Simulation summary

We ran DFT (r2SCAN) on TiCo3Al2 in P-3m1 and found that its computed Eg is 0.00 eV.
When Cr2CaO6 in C2/m is calculated with r2SCAN+U, the single-crystal elastic constant C44 is 60.7 GPa, the single-crystal elastic constant C55 is 43.5 GPa, the single-crystal elastic constant C66 is 22.8 GPa, the single-crystal elastic constant C15 is -19.3 GPa, the single-crystal elastic constant C25 is -5.9 GPa and the single-crystal elastic constant C35 is -14.5 GPa.
We ran DFT (r2SCAN) on Ni9GaSb2 in P4/mmm and found that its ΔEf is -0.16 eV atom⁻¹.
When aluminum tetraoxycarbide in Cmc2_1 ([010] axis strained by +2%, remaining dimensions unchanged) is calculated with DFT (r2SCAN), the lowest optical phonon frequency at Γ (imaginary shown as negative) is 157.9 1/cm, the mean high-frequency relative permittivity is 3.142 and the isotropically averaged refractive index n(λ → ∞) is 1.772. Measurements on unstrained Al4CO4 (orthorhombic) find a refractive index of 1.985 (at 589 nm, least principal value).
When Pt3Cd in Cmmm is calculated with DFT (r2SCAN), the Pt a-axis RMS displacement at 298 K is 0.073 Å, the rms displacement of Pt along the b axis at 298 K is 0.072 Å, the u_rms of Pt along c at 298 K is 0.073 Å, the Cd a-axis RMS displacement at 298 K is 0.078 Å, the rms displacement of Cd along the b axis at 298 K is 0.075 Å and the u_rms of Cd along c at 298 K is 0.070 Å.
We ran r2SCAN+rVV10 on CsRuC3N3 in R3m and found that its ΔEf is -0.28 eV atom⁻¹.
We ran r2SCAN with HSE06 band edges on a native cadmium interstitial (Cd(i)) in CdCsP3O9 in Pnma (remark: further charges may be stable) and found that its (+1/+2) CTL above the VBM is 2.81 eV, its (+1/+2) CTL below the CBM is 3.61 eV, its (0/+1) CTL above the VBM is 3.40 eV and its (0/+1) CTL below the CBM is 3.02 eV.
We ran MVS on HfMnIr in Imma and found that its density of states within about 0.2 eV of the Fermi energy is 0.764 states/eV per atom and its maximum spin magnetic moment on a single atom is 3.167 μB.
We ran r2SCAN+rVV10 on SnNaN in P6_3mc and found that its frequency of the highest phonon mode is 543 1/cm, its mean vibrational frequency is 259 1/cm, its Debye temperature θD from the average phonon frequency is 496 K, its largest phonon band gap is 145 1/cm, its zero-point vibrational energy is 48.1 meV atom⁻¹ and its gravimetric heat capacity at constant volume (298 K) is 0.411 J/g·K.
When ruthenium (0001) in R-3m (4.3 Å thick film) is calculated with HISS, the computed Eg is 0.00 eV. Experiment gives bulk Ru (phase not stated) a band gap of 0 eV (a metal, no gap).
When GaPd3Sc in Cmcm is calculated with DFT (r2SCAN), the computed Eg is 0.00 eV.
We ran DFT (r2SCAN) on CuLiNaF4 in Imma and found that its ΔEf is -2.51 eV atom⁻¹.